Simulation summary

Within VASP (PBEsol with hybrid band edges), CdTe (dopant: P, doping density: 10^16.8/cm³, growth: 410 °C at anion share 0.42) is found to have a log10 of the free hole concentration p in cm⁻³ of 16.70, a log10 of the solubility limit in cm⁻³ of 15.92 and a μ − μ_sat of 0.231 eV.
GaAs (dopant: Be, doping density: 10^19.6/cm³, growth: 900 °C at anion share 0.53) was studied in our DFT code (r²SCAN), where its log10 of the free hole concentration p in cm⁻³ equals 19.60, its acceptor ionization energy E_A equals 0.0202 eV, its log10 of the solubility limit in cm⁻³ equals 20.73 and its μ − μ_sat equals -0.642 eV.
Within VASP (PBEsol), GaSe (dopant: Be, doping density: 10^17/cm³, growth: 650 °C at anion share 1) is found to have a log10 of the free hole concentration p in cm⁻³ of 16.78, a log10 of the number of compensating elementary charges per cm³ of 15.2 and a μ − μ_sat of -0.0810 eV.
a crystal of GaSb with zinc doping of 10^20.28 per cm³, thermally annealed at 550 °C following 700 °C growth at anion share 0.85 under hydrogen at 10^−0.5 bar was studied in our DFT code (r²SCAN), where its log10 of the free hole concentration p in cm⁻³ equals 20.28, its log10 of the number of compensating elementary charges per cm³ equals 16.02, its log10 of the solubility limit in cm⁻³ equals 20.81 and its μ − μ_sat equals -0.433 eV.
MoS2 (dopant: Nb, doping density: 10^18.3/cm³, growth: 480 °C at anion share 0) was studied in our DFT code (r²SCAN), where its log10 of the free hole concentration p in cm⁻³ equals 17.86, its acceptor ionization energy E_A equals 0.0980 eV and its μ − μ_sat equals -0.296 eV.
Si, doped with 10^17.2 cm⁻³ Ga, grown at 850 °C was studied in VASP (PBEsol with hybrid band edges), where its log10 of the free hole concentration p in cm⁻³ equals 17.16.
Within VASP (PBEsol with hybrid band edges), SnS, doped with 10^18.56 cm⁻³ Na, grown at 700 °C with anion share 1 is found to have a log10 of the free hole concentration p in cm⁻³ of 19.88, an acceptor ionization energy E_A of 0.00140 eV and a μ − μ_sat of -0.587 eV.
GaSb (dopant: Cd, doping density: 10^19.81/cm³, growth: 450 °C at anion share 0.83) was studied in VASP (PBEsol with hybrid band edges), where its log10 of the free hole concentration p in cm⁻³ equals 19.81, its log10 of the number of compensating elementary charges per cm³ equals 15.61 and its μ − μ_sat equals 0.102 eV.
S-doped (10^16.5 cm⁻³) CuI alloyed with 20% CuBr and grown at 350 °C with an anion share of 0.81 was studied in HSE (33% exact exchange) defect energies in mass action, where its log10 of the free hole concentration p in cm⁻³ equals 20.15, its log10 of the number of compensating elementary charges per cm³ equals 14, its log10 of the solubility limit in cm⁻³ equals 17.44 and its μ − μ_sat equals -0.117 eV.
CuInS2 doped to 10^19.5 cm⁻³ with cadmium and prepared at a growth temperature of 950 °C, a copper share of 1 and an anion share of 1 was studied in our DFT code (r²SCAN), where its log10 of the free hole concentration p in cm⁻³ equals 21.03, its log10 of the number of compensating elementary charges per cm³ equals 18.17 and its μ − μ_sat equals -0.296 eV.
Be-doped (10^18.5 cm⁻³) AlAs alloyed with 45% GaAs and grown at 800 °C with an anion share of 0.5 was studied in VASP (PBEsol), where its log10 of the free hole concentration p in cm⁻³ equals 18.35, its log10 of the solubility limit in cm⁻³ equals 20.22 and its μ − μ_sat equals -0.659 eV.
Within HSE (33% exact exchange) defect energies in mass action, a crystal of GaAs with magnesium doping of 10^17.35 per cm³, thermally annealed at 550 °C following 720 °C growth at anion share 0.4 under hydrogen at 10^−1 bar is found to have a log10 of the free hole concentration p in cm⁻³ of 17.31 and a μ − μ_sat of -0.416 eV.
Within HSE (33% exact exchange) defect energies in mass action, GaAs, doped with 10^20.7 cm⁻³ Zn and 10^17.3 cm⁻³ S, grown at 1000 °C with anion share 0.68 is found to have a log10 of the free hole concentration p in cm⁻³ of 20.52, a log10 of the number of compensating elementary charges per cm³ of 19.86, a log10 of the solubility limit in cm⁻³ of 20.34 and a μ − μ_sat of 0.143 eV.
ZnTe, doped with 10^17 cm⁻³ Sb and 10^17.5 cm⁻³ S, grown at 900 °C with anion share 0.1 was studied in VASP (PBEsol), where its log10 of the free hole concentration p in cm⁻³ equals 18.01, its log10 of the number of compensating elementary charges per cm³ equals 13.99 and its μ − μ_sat equals -0.730 eV.
a crystal of WS2 with niobium doping of 10^20.65 per cm³, thermally annealed at 600 °C following 950 °C growth at anion share 0.6 under hydrogen at 10^−3.5 bar was studied in our DFT code (r²SCAN) (remark: hydrogen from H2 or its compound with the anion, whichever gives it the lower chemical potential), where its log10 of the free hole concentration p in cm⁻³ equals 20.65, its acceptor ionization energy E_A equals 0.110 eV, its log10 of the solubility limit in cm⁻³ equals 20.65 and its μ − μ_sat equals -0.00100 eV.
a crystal of ZnTe with arsenic doping of 10^20.2 per cm³, thermally annealed at 250 °C following 250 °C growth at anion share 0.23 under hydrogen at 10^−1 bar was studied in VASP (PBEsol), where its log10 of the free hole concentration p in cm⁻³ equals 20.20 and its μ − μ_sat equals 0.308 eV.